r2SCAN+rVV10 with HSE06 band edges run on monoclinic bismuth telluroiodide (BiTeI) (P2_1/m), vacancy on the Te sublattice (remark: further charges may be stable) finished: zero-phonon line for hole capture in charge state -2 = 1.09 eV, dFC (hole capture, initial charge state -2) = 0.53 eV, ⟨ħω⟩ (h⁺ capture, initial q = -2) = 5 meV, lower bound on the Huang–Rhys factor S for hole capture in charge state -2 = 99.5, classical barrier ΔEb for non-radiative hole capture in the -2 charge state = 0.15 eV, PL peak position for radiative hole capture by the -2 charge state = 0.56 eV